Within DFT-r2SCAN, rhombohedral Ba1 C4 Ca3 O12 in R32 is found to have a max. electronic part of the linear EO coefficient r of 0.79 pm/V.

V2MoO8 in Cmm2 was studied in r2SCAN and r2SCAN+rVV10, where its max. electronic part of the linear EO coefficient r equals 3.55 pm/V.